Computed values

C8H4N2S2 (P21/c), at 2 GPa by r²SCAN+D3(BJ) → maximum distance from H to its first-shell neighbors 1.081 Å, (V − V0)/V0 -9.865 %
YCoNi intermetallic (Imma) by r2SCAN → N(EF) 0.71 per eV per atom
Na₂Er₂O₇B₂ (P2₁/c) by r2SCAN → density of states effective mass for electrons 0.57 m0, effective density of states at the conduction band edge at room temperature 1.1e+19 cm⁻³, spacing of the two lowest CBs 0.72 eV, mh 6.7 m0, valence band DOS mass 14 m0, effective density of states in the valence band at room temperature 1.3e+21 cm⁻³
AuIn2 (C2/m) by r2SCAN → unscreened plasma frequency 6.66 eV, square root of the mean-square Fermi velocity 11.1 ×10⁵ m/s, product of electrical resistivity ρ and carrier mean free path λ 13.0 ×10⁻¹⁶ Ω m², ħω_p,min 5.52 eV, plasma frequency along the direction where it is highest 7.20 eV, ρλ along the most favorable axis 11.3 ×10⁻¹⁶ Ω m²
Ti₂Mo₂C₃ (titanium molybdenum carbide) (C2/m), chlorine dissolved at low concentration by r2SCAN → enthalpy of solution of Cl substituting for C 1.52 eV, heat of solution of chlorine on the carbon sublattice at the solubility limit 3.89 eV, misfit volume of substitutional chlorine on the carbon sublattice 10.1 Å³
film of rhombohedral Sr₃P₂O₈(011̄2) on tetragonal InGaSb₂(100) [zincblende (110)], lattice match 2 by r²SCAN+rVV10 → ideal work of separation 0.345 J/m2, shortest nearest-neighbour distance across the interface 2.22 Å, interfacial dipole shift -0.667 eV
perovskite KVF3 (Pm-3m) by r²SCAN+U → dNN(V–F) 2.07 Å, dNN(K–F) 2.93 Å
tetragonal LaCuOS(101) on a monoclinic Y₂SiO₅(111̄) substrate by r²SCAN+rVV10 with HSE06 band edges → valence band offset of LaCuOS with respect to Y₂SiO₅ 3.12 eV, conduction band offset of LaCuOS with respect to Y₂SiO₅ -0.58 eV
Li₃TaTe₄ (lithium tantalum telluride) (P4̄3m) by PBEsol → stiffness matrix element C44 1.32 GPa, Voigt-Reuss-Hill Poisson ratio ν_VRH 0.315
Ca₃MgS₄ (calcium magnesium sulfide) (P4/mmm) by r2SCAN → ν of the strongest IR band 256 cm⁻¹, integrated intensity of the strongest infrared absorption band 1076 km/mol, total intensity of the IR-active modes 3897 km/mol, highest polar LO phonon frequency 389 cm⁻¹
Pt5Zn (P4/mmm) by PBEsol (remark: without LO-TO splitting) → highest phonon wavenumber at q = 0 (without LO–TO splitting) 215 cm⁻¹
rhombohedral LaOF (R-3m), electrons by HSE06 with spin–orbit coupling → peak thermoelectric power factor per relaxation time at room temperature 17 ×10¹⁰ W/(m K² s), peak thermoelectric power factor per relaxation time at 600 K 30 ×10¹⁰ W/(m K² s), peak thermoelectric power factor per relaxation time at 900 K 38 ×10¹⁰ W/(m K² s)